- ErBO3 [C2/c]: r2SCAN electron mass (at 16° from the normal to the ab plane) 1.2 m_e, electron mass (at 16° from a) 1.4 m_e, electron mass (along b) 2.4 m_e
- BeZnSn₂As₄ [I4̄, #82], point defect Sn_{Zn}, at the defect's most favorable μ limit: r2SCAN with HSE06 band edges (remark: further charges may be stable) formation energy with Fermi level in mid gap 0.86 eV
- CrFI2 [Immm]: LDA (remark: doubtful: it includes the strain energy of another functional's geometry) formation energy -1.3 eV/atom
- G-phase Ti₆Ni₇Al₁₆: r2SCAN colour CIELAB (L*) 79, colour CIELAB (a*) -2, colour CIELAB (b*) 8, colour CIELAB (C*) 8
- film of BeSe (110) (F4̄3m) on ZnS (110) (F4̄3m): r2SCAN+rVV10 work of separation 1.44 J/m², shortest distance across 2.09 Å, interface dipole 0.182 eV
- FeB₂ (iron diboride) [Pnma, #62]: r2SCAN elastic constant (C44) 298 GPa, elastic constant (C55) 224 GPa, elastic constant (C66) 243 GPa
- film of K₂O (110) (Fm3̄m) on C (100) (Fd3̄m), fit 4: r2SCAN+rVV10 shortest distance across 1.23 Å
- Ga₄Al₄Se₇S [P3m1, #156], under biaxial strain of +3% in the (0001) plane: HSE06+D3 calculated band gap 1.3 eV